{"compound": "LiCd2SbTe", "space_group": "#160", "method": "r²SCAN", "density [g/cm³]": 5.18, "energy above competing phases [meV/atom]": 77, "cohesive energy [eV/atom]": 2.15}